- strontianite (strontium carbonate) (Pnma): MS2, Reuss's bound, as under hydrostatic pressure bulk elastic modulus 60 GPa; vs observed: bulk modulus = 59 GPa (strontianite (aragonite type), single crystal, 298 K, adiabatic, from single-crystal stiffnesses, Brillouin spectroscopy)
- PbMnCl5 (C2/c): r²SCAN+U+rVV10 formation energy relative to the convex hull 49 meV atom⁻¹, crystallographic density Dx 3.95 g/cm³, ΔEf with SOC -1.217 eV per atom
- NbS (niobium(II) sulfide) (P-6m2), +2% biaxial strain in (10-10), no Poisson relaxation: DFT (r2SCAN) lowest q = 0 optical phonon frequency ν_opt (minus sign if imaginary) 323.6 1/cm
- majindeite (Mg2Mo3O8): r²SCAN+U theoretical electronic band gap 2.50 eV
- La6RhSn2 (P-62m): DFT (r2SCAN) NN La–Rh separation 3.00 Å, NN La–Sn separation 3.40 Å
- L12 scandium trialuminide (Pm-3m): DFT (r2SCAN) electron–phonon coupling constant λ 0.20, relative contribution of the three lowest phonon branches to λ 24 %, superconducting critical temperature Tc 0.00 K, Tc (anisotropic) 0.00 K, phonon-enhanced Sommerfeld coefficient 3.3 mJ/(K² mol of formula units), N_↑(EF) + N_↓(EF) 0.29 per eV per atom
- Pb2KCuS2F2 (P-4m2): hybrid DFT (HSE06) theoretical electronic band gap 2.37 eV
- orthorhombic molybdenum trioxide (100)/cubic strontium fluoride (111) interface: r²SCAN+rVV10 work of separation 0.267 J/m^2, minimum atom–atom distance between film and substrate 2.75 Å, interface dipole -0.0776 eV